Calculated properties

| Formula | Symmetry | Theory | E_mix (ref. PtSiS and PtSnS, both Pca21) [meV atom⁻¹] |
|---|---|---|---|
| monoclinic Pt2SnSiS2 | P21 | AM05 | 46.21 |